Within r²SCAN, Ga5InPSb5 (P3m1) (lattice parameters set to InGa5PAs5 values) is found to have an average nearest-neighbor distance of 2.438 Å and a mean bond length between the Sb site and its 4 nearest neighbours of 2.502 Å.
Within HSE06, BaGeMoO6 (Fddd) is found to have a net spin moment of 0.00 μ_B/atom.
a film of BiO2(100) on MoO3(100) was studied in r2SCAN+rVV10 with HSE06 band edges, where its VBM of BiO2 relative to MoO3 equals 2.18 eV and its CBM of BiO2 relative to MoO3 equals 1.29 eV.
C16H8F8I4S2 (P-1) was studied in r2SCAN+rVV10, where its shortest C–H distance equals 1.09 Å, its shortest C–F distance equals 1.33 Å, its shortest C–C distance equals 1.39 Å, its shortest C–S distance equals 1.81 Å and its shortest C–I distance equals 2.09 Å.
Within r²SCAN, Ti2B2C (R-3m) (spin-orbit: if heavy) is found to have a phonon-limited resistivity at 300 K along the most conductive direction (r2SCAN, with any spin-orbit correction) of 6.40 uOhm cm, a resistivity along the most resistive direction divided by that along the least resistive (r²SCAN, any spin-orbit correction included) of 1.05, a Ziman resistivity ρe-ph at T = 77 K (r²SCAN plus SOC correction, if any) of 0.17 uOhm cm, a r2SCAN phonon-limited temperature coefficient of resistivity α at 300 K with any correction for spin-orbit coupling of 0.564 % per K, a Drude relaxation time at 300 K (r2SCAN, with any spin-orbit correction) of 51.2 fs and a plasma frequency (r2SCAN, with any SOC correction) of 3.80 eV.
In8ZnCa2 (P4/mmm) was studied in r²SCAN, where its EFG Vzz (Ca) equals -0.07 ×10²¹ V/m², its EFG asymmetry parameter η at the Ca site equals 0.00, its Ca quadrupolar coupling magnitude equals 0.071 MHz and its highest ν_NQR(Ca) equals 0.015 MHz.
Within r²SCAN, Ti4YN6 (Cmcm) is found to have an Y 4d electron count per atom (filled states) of 1.4, a mean energy of the filled yttrium 4d states measured from the Fermi level of -4.22 eV, a Ti 3d electron count per atom (filled states) of 2.2, a mean energy of the filled titanium 3d states measured from the Fermi level of -4.43 eV, a N 2p electron count per atom (filled states) of 4.1 and a mean energy of the filled nitrogen 2p states measured from the Fermi level of -4.32 eV.
Within r2SCAN+rVV10, BaPtTe (P-6m2) is found to have a theoretical energy gap of 0.00 eV.
Within r²SCAN, TiTa2B6 (P6/mmm) is found to have an EFG Vzz (Ti) of 1.52 ×10²¹ V/m², an EFG asymmetry parameter η at the Ti site of 0.00, a Ti quadrupolar coupling magnitude of 9.08 MHz, a highest ν_NQR(Ti) of 1.95 MHz, an EFG Vzz (Ta) of 10.2 ×10²¹ V/m² and an EFG asymmetry parameter η at the Ta site of 0.00.
Within PBEsol, AlLuGa2S6 (R3) is found to have a lowest zone-centre optic mode frequency (negative when imaginary) of 69.65 cm-1, a direction-averaged optical dielectric constant of 9.189 and a direction-averaged n(0) of 3.031.
Within r²SCAN, NbSnO4 (Cm) is found to have a maximum polar-mode LO frequency ωLO of 863 cm-1.
Within r²SCAN, GaCo6V (P4/mmm) is found to have a μ_0M_s of 0.87 T and a degree of spin polarisation at the Fermi energy of -60 %.
Pa-3 PdSb2(100) on P-3m1 La2O3(0001) was studied in r2SCAN+rVV10, where its d_min (film–substrate) equals 2.07 Å and its interface dipole equals 0.77 eV.
Within r2SCAN+rVV10, a NiTe2(0001)/MgAl2Se4(0001) junction (remark: this method failed a lab check: work of separation) is found to have a work of separation per unit area of 0.27 J m⁻².
Within r2SCAN with HSE06 band edges, largely disordered IrZr on amorphous HfO2 with 2 O/nm² between them (remark: a learned potential made the glass; doubtful) is found to have a p-type Schottky barrier of 4.116 eV.
Within r²SCAN, manganese gallium selenide (MnGa2Se4) (I-42m) is found to have a hull distance of 12 meV per atom, an energy of cohesion of 3.49 eV/atom and a crystal density of 4.85 g/cc.